Computed values

DFT (r2SCAN) predicts that Y₂InSbO₇ (space group Imma) has a mean phonon frequency ⟨ω⟩ for Y atoms of 162 cm-1, a mean phonon frequency ⟨ω⟩ for In atoms of 184 cm-1, a mean phonon frequency ⟨ω⟩ for Sb atoms of 252 cm-1 and a mean phonon frequency ⟨ω⟩ for O atoms of 435 cm-1.
DFT (r2SCAN) gives YPS₄ (yttrium thiophosphate) (space group I4₁/acd) a mean phonon frequency ⟨ω⟩ for Y atoms of 126 cm-1, a mean phonon frequency ⟨ω⟩ for P atoms of 421 cm-1 and a mean phonon frequency ⟨ω⟩ for S atoms of 246 cm-1.
DFT (r2SCAN) predicts that Ba₃In₂O₅Se (space group P4/mmm) has a mean phonon frequency ⟨ω⟩ for Ba atoms of 94 cm-1, a mean phonon frequency ⟨ω⟩ for In atoms of 181 cm-1, a mean phonon frequency ⟨ω⟩ for O atoms of 336 cm-1 and a mean phonon frequency ⟨ω⟩ for Se atoms of 98 cm-1.
DFT (r2SCAN) predicts that Li₃NbO₄ (lithium orthoniobate) (space group Pmn2₁) has a mean phonon frequency ⟨ω⟩ for Li atoms of 413 cm-1, a mean phonon frequency ⟨ω⟩ for Nb atoms of 268 cm-1 and a mean phonon frequency ⟨ω⟩ for O atoms of 435 cm-1.